[OFR2] Pt6GaSn in Fm-3m, at 3 GPa: DOS within ~0.2 eV of E_F = 0.489 states/eV per atom
[optB86b-vdW] AsSb₂Te₄ in R3̄m, No. 166: DOS within ~0.2 eV of E_F = 0.530 states/eV per atom
[DFT (r2SCAN)] Ti4Mn in I4/m: DOS within ~0.2 eV of E_F = 1.114 states/eV per atom
[WC] HfTiP in P6̄2m, No. 189, +0.5% uniaxial strain along [11-20]: DOS within ~0.2 eV of E_F = 0.914 states/eV per atom
[DFT (PBEsol)] Hf₅MnCo₄ in P4/mmm, No. 123: DOS within ~0.2 eV of E_F = 0.773 states/eV per atom, spin polarisation of the electronic states near the Fermi level = -5.84 %, highest spin magnetic moment among all atomic sites = 0.817 Bohr magnetons
[hybrid DFT (HSE06)] Mg₂Pt₃Zn₃ in Amm2, No. 38: DOS within ~0.2 eV of E_F = 0.195 states/eV per atom
[DFT (PBEsol)] Y2PbC in P63/mmc, on the lattice of Y2SnC: DOS within ~0.2 eV of E_F = 0.410 states/eV per atom, isotropic shear modulus μ (Hill approximation) = 52.34 GPa, E_Hill = 131.1 GPa, elastic modulus C11 = 161.2 GPa, elastic modulus C12 = 54.94 GPa, elastic modulus C13 = 49.68 GPa
[BEEF-vdW] TiWSSe₃ in P3m1, No. 156: DOS within ~0.2 eV of E_F = 0.355 states/eV per atom
[BEEF-vdW] TiLi₂ in P6/mmm, No. 191, on the lattice of TiAg2: DOS within ~0.2 eV of E_F = 0.986 states/eV per atom, average band velocity magnitude at E_F = 2.668 10⁵ m/s
[DFT (r2SCAN)] Nb₂Fe in I4/mmm, No. 139: DOS within ~0.2 eV of E_F = 0.670 states/eV per atom, average band velocity magnitude at E_F = 4.175 10⁵ m/s, spin polarisation of the electronic states near the Fermi level = 28.23 %, highest spin magnetic moment among all atomic sites = 2.082 Bohr magnetons
[WC] VWCu₂ in Cmmm, No. 65, on the lattice of VWIr2: DOS within ~0.2 eV of E_F = 1.114 states/eV per atom, average band velocity magnitude at E_F = 2.707 10⁵ m/s
[DFT-LDA] h-ZrRuP in P-62m, +1% biaxial strain in the (11-20) plane (remark: doubtful: the average over energy may be far from the value at the Fermi level itself, and can even change the other way): DOS within ~0.2 eV of E_F = 0.649 states/eV per atom
[DFT (PBEsol)] TaWRu₃ in Cmcm, No. 63: DOS within ~0.2 eV of E_F = 0.732 states/eV per atom
[DFT-LDA] Zr₂TiWSi₄ in Pm, No. 6, +2.25% biaxial strain in the (001) plane: DOS within ~0.2 eV of E_F = 0.614 states/eV per atom
[rSCAN] ordered Sn₀.₂₅Si₀.₂₅Ge₀.₅ in P3m1, No. 156, +3% biaxial strain in the (0001) plane (remark: doubtful: the k-mesh, or the interpolation on it, may be too coarse): DOS within ~0.2 eV of E_F = 0.047 states/eV per atom
[DFT (r2SCAN)] B₂NAs in Pmn2₁, No. 31, on the lattice of B2NP: DOS within ~0.2 eV of E_F = 0.033 states/eV per atom
[PBEsol+SOC] NiIr₃Co₄ in C222, No. 21: DOS within ~0.2 eV of E_F = 1.396 states/eV per atom, highest spin magnetic moment among all atomic sites = 1.365 Bohr magnetons, largest single-atom μ_orb (magnitude) = 0.095 Bohr magnetons
[DFT (r2SCAN)] Al5N3PAs in R3m, at 5 GPa: DOS within ~0.2 eV of E_F = 0.119 states/eV per atom
[DFT (r2SCAN)] ordered NiSi₀.₂₅Ge₀.₇₅ in Pm, No. 6, +1.5% biaxial strain in the (010) plane: DOS within ~0.2 eV of E_F = 0.281 states/eV per atom, avg. in-plane stress (+ = tension) = 2.551 GPa
[DFT (PBEsol)] Hf₆CuZn₅ in Immm, No. 71, (001) slab, 13.8 Å film: DOS within ~0.2 eV of E_F = 0.839 states/eV per atom
[SCAN+rVV10] Ta2Cr3C2N3 in P3m1, -2.25% biaxial strain in the (0001) plane: DOS within ~0.2 eV of E_F = 0.222 states/eV per atom, E_strain = 23.39 meV atom⁻¹, avg. in-plane stress (+ = tension) = -18.29 GPa
[DFT-LDA] PdInSb in Fmmm: DOS within ~0.2 eV of E_F = 0.359 states/eV per atom
[DFT (PBEsol)] NbNiCo₄ in F4̄3m, No. 216: DOS within ~0.2 eV of E_F = 1.730 states/eV per atom, spin polarisation of the electronic states near the Fermi level = -66.59 %, isotropic shear modulus μ (Hill approximation) = 96.32 GPa, E_Hill = 253.2 GPa, elastic modulus C11 = 350.5 GPa, elastic modulus C12 = 165.8 GPa
[PBEsol+D3(BJ)] 3C-Ag, (311) slab, 9.8 Å film: DOS within ~0.2 eV of E_F = 0.284 states/eV per atom